Simulation summary

| crystal | space group | theory | result |
|---|---|---|---|
| Ba-Mn-Pt-Sn compound Ba2MnPt3Sn4 | P-4m2 | r2SCAN | μ_Mn 4.09 μ_B |
| CuN4H12I4 | C2/m | r²SCAN+U+rVV10 | μ_Cu 0.67 μ_B; μ_N 0.03 μ_B |
| radium technetium fluoride (Ra2TcF8) | C2/m | r2SCAN | μ_Tc 1.71 μ_B |
| manganese protactinium fluoride (MnPaF6) | R-3 | r²SCAN+U | μ_Mn 4.27 μ_B; μ_Pa 0.82 μ_B |
| IrPd8Pt2 | C2/m | r2SCAN | μ_Ir 1.06 μ_B; μ_Pt 0.36 μ_B |
| rubidium protactinium sulfide (RbPa2S5) | Immm | r²SCAN+rVV10 | μ_Pa 0.45 μ_B |
| Fe6Rh5Pd | Immm | r2SCAN | μ_Pd 0.32 μ_B |
| iron indium sulfide (Fe3In2S2) | R-3m | r2SCAN | μ_Fe 2.53 μ_B |
| C22H22CoN4O6 | P-1 | r²SCAN+rVV10 | μ_Co 2.59 μ_B |
| YScSi | I4/mmm | r2SCAN | μ_Y 0.21 μ_B; μ_Sc 0.22 μ_B; μ_Si -0.05 μ_B |
| Cs2UBr2F4 | Immm | r²SCAN+U | μ_U 1.62 μ_B |
| Rh5Pt12Ag | C2/m | r2SCAN | μ_Ag 0.04 μ_B |